FrTl2F7 [Cmmm] by r²SCAN shifted to the HSE06 gap + spin-orbit coupling → onset of direct absorption at 1 per μm 4.04 eV, theoretical onset above band gap 0.51 eV, onset of direct absorption at 10 per μm 5.04 eV, direct absorption at 589 nm 0.00 per μm, efficiency of an ideal solar cell 0.5 μm thick by direct absorption 0.0 %
C10H8FNO2S [P-1] by r²SCAN+rVV10 shifted to the HSE06 gap → onset of direct absorption at 1 per μm 5.15 eV, theoretical onset above band gap 0.06 eV, onset of direct absorption at 10 per μm 5.16 eV, direct absorption at 589 nm 0.00 per μm, efficiency of an ideal solar cell 0.5 μm thick by direct absorption 0.0 %
LiMnPO4 [Cmcm] by r²SCAN+U shifted to the HSE06 gap → onset of direct absorption at 1 per μm 5.98 eV, theoretical onset above band gap 0.58 eV, onset of direct absorption at 10 per μm 7.50 eV, direct absorption at 589 nm 0.00 per μm, efficiency of an ideal solar cell 0.5 μm thick by direct absorption 0.0 %
Ag2ScAlO4 [P-3m1] by r²SCAN shifted to the HSE06 gap → onset of direct absorption at 1 per μm 4.41 eV, theoretical onset above band gap 1.45 eV, onset of direct absorption at 10 per μm 4.45 eV, direct absorption at 589 nm 0.00 per μm, efficiency of an ideal solar cell 0.5 μm thick by direct absorption 0.0 %
ordered Ba0.2Sr0.8S [Immm] by r²SCAN+rVV10 shifted to the HSE06 gap → onset of direct absorption at 1 per μm 3.66 eV, theoretical onset above band gap 0.33 eV, onset of direct absorption at 10 per μm 3.95 eV, direct absorption at 589 nm 0.00 per μm, efficiency of an ideal solar cell 0.5 μm thick by direct absorption 0.9 %
C11H10N2O6 [P-1] by r²SCAN+rVV10 shifted to the HSE06 gap → onset of direct absorption at 1 per μm 3.38 eV, theoretical onset above band gap 0.01 eV, onset of direct absorption at 10 per μm 3.38 eV, direct absorption at 589 nm 0.00 per μm, efficiency of an ideal solar cell 0.5 μm thick by direct absorption 1.5 %
Cs4Rb3KBr8 [R-3m] by r²SCAN+rVV10 shifted to the HSE06 gap → onset of direct absorption at 1 per μm 5.55 eV, theoretical onset above band gap 0.02 eV, onset of direct absorption at 10 per μm 6.30 eV, direct absorption at 589 nm 0.00 per μm, efficiency of an ideal solar cell 0.5 μm thick by direct absorption 0.0 %
Sm3AuO6 [P-1] by r²SCAN shifted to the HSE06 gap (remark: 4f levels left out) → onset of direct absorption at 1 per μm 3.70 eV, theoretical onset above band gap 0.21 eV, onset of direct absorption at 10 per μm 4.22 eV, direct absorption at 589 nm 0.00 per μm, efficiency of an ideal solar cell 0.5 μm thick by direct absorption 0.7 %
FeCrF5 [P-1] by r²SCAN+U shifted to the HSE06 gap → onset of direct absorption at 1 per μm 3.86 eV, theoretical onset above band gap 0.51 eV, onset of direct absorption at 10 per μm 5.77 eV, direct absorption at 589 nm 0.00 per μm, efficiency of an ideal solar cell 0.5 μm thick by direct absorption 0.5 %
SNAS (Sr3Al3NbSi2O14) by r²SCAN shifted to the HSE06 gap → onset of direct absorption at 1 per μm 5.68 eV, theoretical onset above band gap 0.03 eV, onset of direct absorption at 10 per μm 5.69 eV, direct absorption at 589 nm 0.00 per μm, efficiency of an ideal solar cell 0.5 μm thick by direct absorption 0.0 %
ordered Rb0.5Li0.5YO2 [Cmcm] by r²SCAN shifted to the HSE06 gap → onset of direct absorption at 1 per μm 5.69 eV, theoretical onset above band gap 0.53 eV, onset of direct absorption at 10 per μm 6.10 eV, direct absorption at 589 nm 0.00 per μm, efficiency of an ideal solar cell 0.5 μm thick by direct absorption 0.0 %
Rb4NaTl3Br8 [R-3m] by r²SCAN+rVV10 shifted to the HSE06 gap → onset of direct absorption at 1 per μm 4.43 eV, theoretical onset above band gap 0.17 eV, onset of direct absorption at 10 per μm 5.08 eV, direct absorption at 589 nm 0.00 per μm, efficiency of an ideal solar cell 0.5 μm thick by direct absorption 0.0 %